{"formula": "Mg5InY8Ga2", "sg": "P4/mmm", "case": "middle pair", "xc": "TM", "density of electronic states g(E) within roughly 0.4 eV on either side of the Fermi level [states/eV per atom]": 0.789}
{"formula": "CrAu5", "sg": "C2/m", "xc": "rev-vdW-DF2", "remark": "not the ground state", "density of electronic states g(E) within roughly 0.4 eV on either side of the Fermi level [states/eV per atom]": 0.473, "DOS spin polarization near EF [%]": 26.67, "largest single-site spin moment (m_max) [μB]": 3.605}
{"formula": "monoclinic NbBaP₂O₈", "sg": "C2/m, no. 12", "xc": "HISS", "remark": "doubtful: the average over energy may be far from the value at the Fermi level itself, and can even change the other way", "density of electronic states g(E) within roughly 0.4 eV on either side of the Fermi level [states/eV per atom]": 0.181}